Q: What does r2SCAN give for uranium neptunium zirconium nitride (U2NpZrN4) (#10)?
A: The average QTAIM charge of U is 1.75 e, the average QTAIM charge of Np is 1.64 e, the average QTAIM charge of Zr is 2.00 e and the average QTAIM charge of N is -1.79 e.

Q: What does r2SCAN+rVV10 give for C13H10Cl2O3S (#2)?
A: The average QTAIM charge of C is 0.03 e, the average QTAIM charge of H is 0.08 e, the average QTAIM charge of O is -1.32 e, the average QTAIM charge of S is 3.17 e and the average QTAIM charge of Cl is -0.22 e.

Q: What does r2SCAN+U+rVV10 give for CsV2Br6 (C2/m)?
A: The average QTAIM charge of Cs is 0.88 e, the average QTAIM charge of V is 1.51 e and the average QTAIM charge of Br is -0.65 e.

Q: What does r2SCAN+U give for iron iridium oxide (FeIrO4) (#13)?
A: The average QTAIM charge of Fe is 1.95 e, the average QTAIM charge of Ir is 2.07 e and the average QTAIM charge of O is -1.00 e.